DFT results

When thallium indium fluoride (Tl4InF5) [I4] is calculated with DFT-r2SCAN, the electrons per atom (filled shells, Tl 6s) is 1.7, the band centre from the valence band top (filled shells, Tl 6s) is -4.55 eV, the electrons per atom (filled shells, Tl 6p) is 0.7, the band centre from the valence band top (filled shells, Tl 6p) is -4.34 eV, the electrons per atom (filled shells, In 5s) is 1.2 and the band centre from the valence band top (filled shells, In 5s) is -2.73 eV. When scandium platinum aluminum silicide (Sc3PtAl3Si2) [P-62m] is calculated with DFT-r2SCAN, the wavelength (dip in reflectance) is 390 nm and the reflectance (dip in reflectance) is 46 %. When C10H12Cl2CuN4O2 [P-1] is calculated with DFT-r2SCAN (remark: doubtful: it includes the strain energy of another functional's geometry), the formation energy is -0.23 eV per atom. When BaZnGe [P-6m2] is calculated with DFT-r2SCAN, the interband ε2 (0.5 eV) is 5.8, the interband ε2 (0.75 eV) is 1.6, the interband ε2 (1 eV) is 7.5, the interband ε2 (1.25 eV) is 32, the interband ε2 (1.5 eV) is 26 and the interband ε2 (2 eV) is 10. We ran r2SCAN+rVV10 on Pr4N2Te3 [Pnma] and found that its electron mass (along a) is 0.78 m_e, its electron mass (along b) is 0.92 m_e and its electron mass (along c) is 1.0 m_e. We ran r2SCAN+rVV10 on RaSn3Br8 [R-3m] and found that its volume is 35.6 Å³ per atom. We ran DFT-PBEsol on Ga7N3SbAs3 [R3] and found that its formation energy is -0.18 eV per atom. We ran DFT-r2SCAN on Mg6PtIn [R-3m] and found that its unscreened plasma energy of free electrons is 5.73 eV, its least unscreened plasma energy over polarisations is 5.20 eV, its lowest plasmon is 12.06 eV, its plasmonic quality −ε1/ε2 at 633 nm is 0.84, its sunlight absorbed by an opaque piece is 27 % and its daylight through a 10 nm film is 17 %. When Na3Ca2NpSe6 [C2/m] is calculated with r2SCAN+rVV10, the nearest neighbours (Np–Se) is 2.75 Å, the nearest neighbours (Ca–Se) is 2.94 Å and the nearest neighbours (Na–Se) is 2.95 Å. When La2ZnNiO6 [C2/m] is calculated with r2SCAN+U, the electronic permittivity is 8.05, the ionic permittivity is 17.4, the refractive index is 2.84, the birefringence is 0.065, the reflectance below the gap is 0.229 and the electronic polarisability is 19.3 Å³ per formula unit. When Rb3AuAt2 [Immm] is calculated with r2SCAN+rVV10, the electrons per atom (filled shells, Rb 4p) is 6.0, the band centre from the valence band top (filled shells, Rb 4p) is -9.85 eV, the electrons per atom (filled shells, Au 5d) is 10, the band centre from the valence band top (filled shells, Au 5d) is -0.93 eV, the electrons per atom (filled shells, At 6p) is 5.7 and the band centre from the valence band top (filled shells, At 6p) is -0.59 eV. We ran r2SCAN+rVV10 on MgTh2O2Te3 [I4/mmm] and found that its volume is 24.1 Å³ per atom. We ran r2SCAN shifted to the HSE06 gap on PaTeClO6 [Imma] and found that its refractive index at 589 nm (along a) is 1.84, its refractive index at 589 nm (along b) is 1.80 and its refractive index at 589 nm (along c) is 1.92. We ran r2SCAN+rVV10 on K4Tb3HoS8 [R-3m] and found that its electron mass (in the ab plane) is 0.52 m_e and its electron mass (along c) is 0.74 m_e. When CoGaSn [I4/mmm] is calculated with DFT-r2SCAN, the volume is 16.0 Å³ per atom. When sodium scandium chromium chloride (NaScCrCl6) [C2/c] is calculated with r2SCAN+U+rVV10, the volume is 23.8 Å³ per atom. When cuprite Cu2O(110) on a cubic CaSe(100) substrate is calculated with r2SCAN+rVV10, the work of separation is 1.19 J/m², the shortest distance across is 2.26 Å and the interface dipole is 0.45 eV. When SrMn2(P2O7)2 [P-1] (at 300 K) is calculated with r2SCAN+U, the lattice thermal conductivity within one 100 nm grain (a) is 2.6 W/(m K), the lattice thermal conductivity within one 100 nm grain (b) is 2.3 W/(m K) and the lattice thermal conductivity within one 100 nm grain (c) is 1.8 W/(m K). When lanthanum nickel scandium oxide (La2NiScO6) [P2_1/c] is calculated with r2SCAN+U, the Neel temperature is 8.4 K, the mean field temperature is 18 K and the Curie Weiss temperature is -3.3 K. When intermetallic Fe3Ni13 (1 1 1) [Im-3m] is calculated with DFT-r2SCAN, the surface energy is 2.23 J/m². When GdFe2Ge2 [I4/mmm] is calculated with DFT-r2SCAN, the shear modulus is 61 GPa and the Young's modulus is 154 GPa. Experimentally, CaMoO3 (Pnma) has a density of 5.171 g/cm³ (perovskite type, X-ray cell volume). When CaMoO3 [Pnma] is calculated with DFT-PBEsol, the density is 5.28 g/cm³ and the states at Fermi level is 0.50 per eV per atom. When BaPt2GeBi [P21/m] is calculated with DFT-r2SCAN (remark: metallic, and in good metals electrons carry most of the heat), the bulk over shear modulus is 3.32, the longitudinal sound speed is 3.30 km/s, the transverse sound speed is 1.53 km/s, the mean sound speed is 1.72 km/s, the Debye temperature is 179 K and the minimum lattice thermal conductivity is 0.43 W/(m K). As measured, Bi0.5Sb1.5Te3 (alloy, R-3m) has a shear modulus of 21.1 GPa (initial sample before powdering, 4 mass% excess Te, ultrasonic) and a Young's modulus of 54.5 GPa (initial sample before powdering, 4 mass% excess Te, ultrasonic). We ran r2SCAN+rVV10 on BiSb3Te6 [R-3m] and found that its shear modulus is 20 GPa and its Young's modulus is 49 GPa. We ran DFT-r2SCAN on ZnCd2S2Se [P1] and found that its lowest optical phonon at the zone centre (negative if imaginary) is 24.56 cm⁻¹. We ran r2SCAN+rVV10 on a vertical ZrSSe/MoxW1−xTe2 (x = 0.75) heterostructure of monolayers (remark: unreliable, as it has next to no gap) and found that its binding energy is 15.8 meV/Å², its spacing is 3.65 Å and its interface dipole is 0.225 eV. When CaPd6Ga12 [R-3m] is calculated with DFT-r2SCAN, the formation energy is -0.49 eV per atom. We ran DFT-HSE06 on ordered Ba0.25Sr0.75O (2 1 0) [Pm-3m] (top layer SrO (out of BaSrO2), then Sr2O2, from the bulk band edges) and found that its surface electron affinity is 0.24 eV. When BaCa2Ge3O9 (0 1 0) [P-1] (top layer O, then O, Ba, Ge and O, from the bulk band edges) is calculated with DFT-HSE06, the surface ionization energy is 7.59 eV. When electrons in the conduction band of strontium aluminum oxide (Sr3Al4O9) [P-1] is calculated with r2SCAN with spin–orbit coupling, the highest power factor over relaxation time (300 K) is 2.7 ×10¹⁰ W/(m K² s), the highest power factor over relaxation time (600 K) is 7.5 ×10¹⁰ W/(m K² s) and the highest power factor over relaxation time (900 K) is 13 ×10¹⁰ W/(m K² s). When intermetallic Y3Rh2PtIn3 [P-62m] is calculated with r2SCAN-L (remark: doubtful), the density of states within about 0.2 eV of the Fermi level is 0.621 states/eV per atom. When Ca2TlN [Cmcm] is calculated with DFT-r2SCAN, the states at the Fermi level is 0.30 per eV per atom.